First-principles data

r2SCAN+rVV10 gives Ba3Sn2P4 [P21/c] a unit cell volume of 1110 Å³ and a number of atoms in the cell of 36.
r²SCAN predicts that SnGeBiSb$_3$Te$_8$ [Pm, #6] has a cell volume V of 452.9 Å³ and a number of atoms in the cell of 14.
GGA-PBEsol gives BiCuK$_2$Cl$_6$ [Fm$\bar{3}$m, #225] a cell volume (Z = 4) of 1079 Å³ and a volume per atom of 26.97 Å³.
r²SCAN gives WGa$_3$N$_5$ [P3m1, #156] a unit cell volume of 769.7 Å³ and a number of formula units Z of 8.
GGA-PBEsol gives bcc Fe [Im-3m] a cell volume (2 atoms) of 21.61 Å³ and a volume per atom of 10.80 Å³.
r2SCAN+D4 gives Bi$_3$Te$_4$ [R$\bar{3}$m, #166] a unit cell volume (hexagonal axes) of 731.0 Å³, a number of formula units Z of 3 and a volume per atom of 34.81 Å³.
rev-vdW-DF2 gives GaS [R-3m] a unit cell volume (hexagonal axes, Z = 6) of 262.1 Å³ and a volume per atom of 21.84 Å³.
AM05 gives MnNaRb$_2$H$_6$ [P$\bar{3}$m1, #164] a unit cell volume of 179.0 Å³ and a number of atoms in the cell of 10.
r²SCAN gives W$_7$Ti$_{30}$N$_{39}$ [P$\bar{3}$1m, #162] a volume of the unit cell of 737.2 Å³, a number of formula units Z of 1 and a volume per atom of 9.700 Å³.
GGA-PBE gives MgLi$_2$Br$_4$ [Cmmm, #65] a unit cell volume of 341.5 Å³ and a number of formula units Z of 2.
r2SCAN+D3(BJ) gives β-AgMgSb [P4/nmm, #129] a conventional cell volume (6 atoms) of 129.8 Å³.
WC predicts that Mo$_2$ZrSi$_6$ [C222, #21] has a conventional cell volume of 256.8 Å³, a number of formula units Z of 2 and a volume per atom of 14.27 Å³.
HSE predicts that spinel Al$_2$ZnSe$_4$ has a unit cell volume (56 atoms) of 1188 Å³ and a volume per atom of 21.22 Å³.
r2SCAN+rVV10 gives Bi$_3$Mg$_7$N$_2$ [Cmmm, #65] a unit cell volume (24 atoms) of 465.4 Å³.
PBE+D3(BJ) gives Bi$_3$SbSe$_3$Te$_3$ [Pm, #6] a cell volume of 304.7 Å³ and a number of atoms in the cell of 10.
r²SCAN predicts that TbPd5In2 [I4/mmm] has a unit cell volume (16 atoms) of 277.6 Å³.